N-type carriers in TiPdGe [Pnma] was studied in r²SCAN + SOC (remark: The undoped crystal's own electrons and holes change the coefficient by 10 μV/K or more up to 10²⁰ per cm³ at 300 K, up to 10²¹ at 600 K and up to 10²¹ at 900 K, and the second set's often at heavier doping and lower temperature too. Those values, of which some even have their sign reversed, hang on the overlap, and on giving electrons and holes the same relaxation time. HSE06 gives these bands no gap), where its Seebeck coefficient at 300 K (doping 1e+18 per cm³) equals 20 μV/K, its Seebeck coefficient at 300 K (doping 1e+19 per cm³) equals 17 μV/K, its Seebeck coefficient at 300 K (doping 1e+20 per cm³) equals -12 μV/K and its Seebeck coefficient at 300 K (doping 1e+21 per cm³) equals -40 μV/K.

Within r²SCAN with HSE06 band edges, Zr-site Al in Hf7ZrO16 [P-1] (optimal growth conditions for forming the defect) is found to have a formation energy with Fermi level in mid gap of 0.97 eV.

P-4m2 InGaAs2(112) [zincblende (110)] on Pbam Ca2SnO4(010) was studied in r²SCAN+rVV10 with HSE06 band edges, where its valence offset (film less substrate) equals 2.65 eV and its conduction offset (film less substrate) equals -1.26 eV.

HfNbO4 [I-4m2] (under 4 GPa pressure) was studied in r2SCAN meta-GGA, where its change in volume equals -2.316 %.

Within r2SCAN meta-GGA, TlNdMo2O8 [P4/nnc] is found to have a mean on site force constant (Tl) of 21 N/m, a mean on site force constant (Nd) of 190 N/m, a mean on site force constant (Mo) of 941 N/m and a mean on site force constant (O) of 245 N/m.

Within r2SCAN meta-GGA, Sc5Pd4Sn [P4/mmm] is found to have an energy of formation of -0.84 eV/atom.

Within PET-OMat-S (machine-learned potential), Hf3Zr [Cmmm] is found to have a bulk modulus of 88 GPa.

Within r²SCAN+U, chromium oxide trifluoride [P41] is found to have a highest mode slope of -1.8 cm-1/GPa, a highest mode Gruneisen parameter of -0.06, a least Gruneisen parameter of modes from 50 cm-1 of -0.17 and a bulk modulus of 37 GPa.

Within r²SCAN with HSE06 band edges, an In-on-Mo antisite in LiInMo3O8 [P3m1] (remark: further charges may be stable) is found to have a zero phonon line (hole capture at charge -1) of 2.01 eV, a relaxation energy (hole capture at charge -1) of 0.60 eV, a mean phonon energy (hole capture at charge -1) of 69 meV and an emission peak if radiative (hole capture at charge -1) of 1.41 eV.

Within HSE06 hybrid DFT, Ni on Zn's site in ZnGa2GeN4 [I-42m] is found to have a transition level above valence band (+1/0) of 0.60 eV and a transition level below conduction band (+1/0) of 2.39 eV.

Within r2SCAN meta-GGA, aluminum dissolved at low concentration in NiAs-type platinum monobismuthide (remark: it replaces Bi) is found to have a heat of solution at saturation of 1.01 eV and a change of volume of -11.6 Å³ per solute atom.

SrMgPt2Zn2 [P-3m1] was studied in r2SCAN meta-GGA, where its elastic constant (C11) equals 147 GPa, its elastic constant (C12) equals 94.1 GPa, its elastic constant (C13) equals 43.5 GPa, its elastic constant (C33) equals 94.2 GPa, its elastic constant (C44) equals 27.4 GPa and its elastic constant (C14) equals -1.2 GPa.